r2SCAN+rVV10 predicts that SbClOF8 (space group Pna21) has an E_form of -1.67 eV per atom.
HISS gives InGaSe3 (space group P21/m) a theoretical minimum direct energy gap of 1.706 eV.
r2SCAN+rVV10 predicts that Al₂MnTe₄ (space group P4̄2m, no. 111) has an E_above_hull of 10 meV per atom, an atomization energy per atom of 3.53 eV per atom, a density of 4.70 g cm⁻³ and a heat of formation with spin-orbit effects included of -0.529 eV per atom.
r²SCAN gives the (110) surface of UCr2Al20 (space group Fd-3m) (ending in half a plane of CrAl over 2 Al) a magnetization integrated within the sphere around each topmost Cr atom of 3.38 μB and a magnetization integrated within the sphere around each topmost U atom of 2.26 μB.
r2SCAN + spin-orbit coupling predicts that CoTaAs (space group Pnma, no. 62) has a Co orbital moment for magnetization along the c axis of 0.058 μB.
r2SCAN+rVV10 predicts that amorphous Ge31Se46S23 (remark: a learned potential made the glass) has a specific heat capacity in the harmonic approximation at 100 K of 0.228 kJ/(kg K), a specific heat capacity in the harmonic approximation at 150 K of 0.284 kJ/(kg K), a specific heat capacity in the harmonic approximation at 200 K of 0.316 kJ/(kg K), a specific heat capacity in the harmonic approximation at 250 K of 0.335 kJ/(kg K), a specific heat capacity in the harmonic approximation at 300 K of 0.346 kJ/(kg K) and a specific heat capacity in the harmonic approximation at 400 K of 0.359 kJ/(kg K).
r²SCAN gives BaSF6 (space group C2) a r2SCAN gap without SOC of 4.78 eV.
r2SCAN+D3(BJ) gives a two-dimensional structure of Ga₅InTe₃Se₃ (space group Cm, no. 8) (2 monolayers) a cleavage energy Ecl of 0.29 J/m².
MACE-MPA-0 (machine-learned potential) predicts that Nb₃TiC₃ (space group R3m, no. 160) (remark: doubtful: the cell is unstable against strain in DFT) has a c44 of 9.46 GPa and a Poisson's ratio (Voigt–Reuss–Hill average) of 0.389.
r²SCAN gives ZnPd₃ (space group I4/mmm, no. 139) an unscreened intraband plasma energy of 4.54 eV, a smallest principal Drude plasma energy ħω_p of 3.38 eV, a plasmonic figure of merit −ε′/ε″ at 633 nm of 0.55, a solar absorptance αs (opaque) of 32 %, a light transmittance τv of a 10 nm layer of 24 % and a width of the hyperbolic region of 0.00 eV.
HSE predicts that Li2YUF8 (space group I-4) has a theoretical min. direct gap of 3.20 eV.
r²SCAN predicts that Al on Zn's site next to Mg on Zn's site in wurtzite ZnO (space group P63mc) has an E(d = 4.56 Å) − E(nearest pair) for q = +1 (lowest found) of -0.01 eV.
r²SCAN gives the (001) surface of Gd2BiO2 (space group I4/mmm) (ending in half a plane of Bi over Gd) an average surface stress (fxx + fyy)/2 (positive in tension) of -0.3 N/m.
r2SCAN+rVV10 gives In₃OCl₇ (space group P3m1, no. 156) a dNN(In–O) of 2.10 angstrom and a dNN(In–Cl) of 2.53 angstrom.
r2SCAN+rVV10 gives BiNiMgLa₂ (space group P4/mmm, no. 123) an abs. cross section per particle volume (small sphere in water, 400–700 nm) of 13 μm²/μm³ and an abs. cross section per particle volume (small sphere in water, 700–1350 nm) of 6.1 μm²/μm³.
r2SCAN+rVV10 gives non-crystalline Si₂₆.₆Al₁₄.₃O₂₇.₈N₃₁.₃ (remark: a learned potential made the glass) a density of 2.87 g cm⁻³.